Compound & Symmetry & Functional & Compression modulus [GPa] \\
\hline
Al$_{8}$Os$_{3}$Ru & Immm & PET-OMAD-S (machine-learned potential) & 181 \\
BiTlMg & P$\bar{6}$2m & r2SCAN+rVV10 & 36 \\
NbTiCN & P4/mmm & MACE-MPA-0 (machine-learned potential) & 303 \\
Al$_{3}$InAs$_{4}$ & P$\bar{4}$3m & GGA-PBEsol & 68 \\